Computed values

AgCu5P (space group No. 123), +2.4% biaxial strain in the (100) plane by DFT-r2SCAN → lattice constant c 6.361 angstrom, density ρ 8.044 g/cc, ⟨dNN⟩ 2.420 angstrom, minimum first-shell distance around Ag 2.665 angstrom, longest Ag–neighbour distance in the first coordination sphere 2.724 angstrom, strain along the (100) plane normal -2.907 %
Ag16Sn7WTe8S16 (space group No. 42) by r2SCANh → formation enthalpy -0.27 eV/atom
GaS2 (space group No. 2), at 600 K by r2SCAN+rVV10 → median vg (heat carriers, lowest-κ direction) 1.0 km s⁻¹, median lifetime of heat-carrying phonons along the direction of lowest thermal conductivity 10 ps
BaAgAuGeSe4 (space group C2) by r2SCAN + spin-orbit coupling (remark: The undoped crystal's own electrons and holes change the coefficient by 10 μV/K or more up to 10¹⁸ per cm³ at 600 K and up to 10¹⁹ at 900 K, and the second set's often at heavier doping and lower temperature too. Those values hang on the gap, and on giving electrons and holes the same relaxation time. r2SCAN usually makes a gap too narrow. HSE06 gives these bands a gap of 0.81 eV) → Seebeck coefficient α at 300 K without doping 90 uV/K, Seebeck coefficient α at 600 K without doping 49 uV/K, Seebeck coefficient α at 900 K without doping 37 uV/K